{"compound": "NaICl2", "space_group": "C2/c", "method": "HSE06", "shortest Na nearest-neighbour distance [angstrom]": 2.788, "longest Na–neighbour distance in the first coordination sphere [angstrom]": 3.000}